First-principles data

formula, symmetry, functional, result
Sc2Ga2AlN5, I4mm, PET-OMat-S (machine-learned potential), volume of the unit cell 206.6 Å³; number of formula units Z 2; volume per atom 10.33 Å³
AgCd, "P4/mmm, no. 123", RPBE, cell volume (2 atoms) 40.47 Å³
KNaMgTe2, I-4m2, WC, conventional cell volume (10 atoms) 332.4 Å³
TiTaCo2Si2, "Amm2, no. 38", rev-vdW-DF2, unit-cell volume (Z = 2) 156.7 Å³
Mg2DyIn3, "Cmmm, no. 65", DFT-PBEsol, conventional cell volume (Z = 2) 278.1 Å³
Pt2BiSn, "P-6m2, no. 187", DFT-PBE, cell volume (4 atoms) 89.11 Å³
TaV2N3, Cm, DFT-r2SCAN, conventional cell volume (12 atoms) 112.6 Å³
SrHfSe3, Amm2, DFT-r2SCAN, volume of the unit cell 284.2 Å³; number of atoms in the cell 10